r²SCAN+SOC predicts that Y3SbO3 [C2/m] (remark: The undoped crystal's own electrons and holes change the coefficient by 10 μV/K or more up to 10¹⁸ per cm³ at 600 K and up to 10¹⁹ at 900 K, and the second set's often at heavier doping and lower temperature too. Those values hang on the gap, and on giving electrons and holes the same relaxation time. r2SCAN usually makes a gap too narrow. HSE06 gives these bands a gap of 0.95 eV) has a undoped Seebeck coefficient (best conducting, 600 K) of 620 μV/K, a undoped Seebeck coefficient (best conducting, 900 K) of 444 μV/K, a undoped Seebeck coefficient (second, 600 K) of -178 μV/K, a undoped Seebeck coefficient (second, 900 K) of -163 μV/K, a undoped Seebeck coefficient (third, 600 K) of -74 μV/K and a undoped Seebeck coefficient (third, 900 K) of -119 μV/K. HSE06+SOC gives mobile holes (h⁺) in NaCu2NbS4 [Ama2] a Seebeck coefficient at 300 K (doping 1e+18 per cm³) of 658 μV/K, a Seebeck coefficient at 300 K (doping 1e+19 per cm³) of 460 μV/K, a Seebeck coefficient at 300 K (doping 1e+20 per cm³) of 271 μV/K and a Seebeck coefficient at 300 K (doping 1e+21 per cm³) of 117 μV/K.